First-principles data

compound & symmetry & case & theory & result \\
\hline
SrNbWO6 & P21/c & - & r2SCAN meta-GGA & density ρ 6.54 g/cm³; energy above the convex hull of competing phases 46 meV atom⁻¹; atomisation energy per atom 6.53 eV/atom \\
InSb0.25P0.75/Ga0.0625In0.9375As heterojunction grown on InAs(001) & - & - & HSE06 + spin-orbit coupling & conduction band step from the first layer to the second layer -0.403 eV; valence band step from the second layer to the first layer 0.030 eV; computed energy gap of the first layer 0.650 eV; computed energy gap of the second layer 0.277 eV \\
TiPtGe & P-6m2 & - & HSEsol & average DOS within approximately ±0.4 eV of the Fermi level 0.295 states/eV per atom \\
HfZr2S2Se4 & P3m1 & biaxial ε_∥ = +1.5%, (0001) plane & r²SCAN+D3(BJ) & wavenumber of the lowest-lying optical phonon at the Brillouin zone centre (negative if imaginary) 19.60 cm^-1 \\